Calculated properties

With HISS, we obtain for AgAlLaZn2 (#44) a computed energy gap of 0.00 eV.
Calculations on CoLi4O6Sn (#5) with HSE06 hybrid DFT yield a computed energy gap of 3.16 eV.